Q: What does r2SCAN+rVV10 give for melt-quenched amorphous In0.82W0.18Ox (remark: a learned potential made the glass)?
A: The lattice vibrational entropy at 300 K is 2.68 k_B per atom and the vibrational zero-point energy is 63.6 meV per atom.

Task: estimate the r2SCAN+rVV10 result for melt-quenched amorphous Sb0.17Te0.51Se0.32 (remark: a learned potential made the glass).
Answer: lattice vibrational entropy at 300 K 5.88 k_B per atom and vibrational zero-point energy 18.5 meV per atom